## Sr₂(O₂)F₂ (space group C2/m)
r2SCAN meta-GGA results
electron effective mass: 1.10 m₀

## Pb2GeSe4 (space group P21/m), on the lattice of Ba2GeSe4
DFT (PBEsol) results
electron effective mass: 0.27 m₀

## LiIn3P2Te2 (space group P-4m2)
DFT (PBEsol) results
electron effective mass: 0.09 m₀

## PtGeS (space group P213)
r2SCAN+SOC results
remark: doubtful
electron effective mass: 1.80 m₀